DFT results

Within r2SCAN, Fe9 Sb8 Ta7 (F$\bar{4}$3m, cubic) is found to have a unit cell volume of 1648 Å³, a number of atoms in the cell of 96 and a volume per atom of 17.17 Å³.
HfAuCu4 (F-43m) was studied in HSE06, where its unit cell volume (Z = 4) equals 334.3 Å³.